Computed values

According to LDA, Al3Nb [Pm-3m, no. 221] has a density of electronic states g(E) within roughly 0.2 eV on either side of the Fermi level of 0.554 states/eV per atom and a Fermi velocity averaged over the Fermi surface of 5.309 10⁵ m/s.